formula	space group	theory	result
monoclinic ordered WSe₁.₅Te₀.₅	Pm	rev-vdW-DF2	cell volume V 136.5 Å³; number of atoms in the cell 6; volume per atom 22.75 Å³
monoclinic BaO₄	C2/c	DFT-r2SCAN	unit cell volume (Z = 4) 280.1 Å³